DFT results

FePd4CuGa2 in No. 123
functional: r2SCAN meta-GGA
volume: 14 Å³ per atom

TaNbNi in P4/nmm, on the lattice of TaNbPd
functional: r2SCAN meta-GGA
reflectance at 589 nm: 57.59 %
refractive index at 589 nm: 3.406
extinction coefficient at 589 nm: 3.565
refractive index at 193 nm: 1.035
extinction coefficient at 193 nm: 2.514

TiTa2C3 in No. 71
functional: r2SCAN meta-GGA
thermal expansion at 300 K (a): 6.4 ppm/K
thermal expansion at 300 K (b): 5.4 ppm/K
thermal expansion at 300 K (c): 5.5 ppm/K

Ge4SeTe2S in Cm
functional: DFT (PBEsol)
formation energy: -0.2 eV per atom

tetragonal MoSi2
functional: r2SCAN+DMFT at 600 K with a fixed double counting
magnetic ions' share of the states at the poorer edge of the gap by DMFT, taken as 0 if there is no gap or a wide band sets it: 0.00 %

thortveitite-type In2Ge2O7 in C2/m, holes
functional: r2SCAN + SOC
Seebeck coefficient at 600 K (doping 1e+18 per cm³): 817 μV/K
Seebeck coefficient at 600 K (doping 1e+19 per cm³): 619 μV/K
Seebeck coefficient at 600 K (doping 1e+20 per cm³): 422 μV/K
Seebeck coefficient at 600 K (doping 1e+21 per cm³): 232 μV/K

Ti2N(110) [P4_2/mnm]/Pd5B2(100) [C2/c] interface
functional: r2SCAN+rVV10
work of separation: 4.74 J/m²
shortest distance across: 2.49 Å
contact potential: -0.739 eV

CuGa2AsTe2 in No. 119
functional: HSE06 hybrid DFT
calculated least direct gap: 0.93 eV
calculated band gap with spin-orbit coupling: 0.74 eV

Li6CoCl8 in No. 225
functional: r2SCAN+U
mean on site force constant (Li): 25 N/m
mean on site force constant (Co): 107 N/m
mean on site force constant (Cl): 59 N/m

Cs2PdNp3O12 in R-3m
functional: r2SCAN+U
volume: 17 Å³ per atom

NaSbP2S6 in No. 14
functional: r2SCAN meta-GGA
mean electron effective mass: 1.20 electron masses

LiSb3O8 in P21/c
functional: r2SCAN meta-GGA
electronic permittivity: 3.97
ionic permittivity: 7.30
refractive index: 1.99
birefringence: 0.077
reflectance below the gap: 0.110
electronic polarisability: 16.1 Å³ per formula unit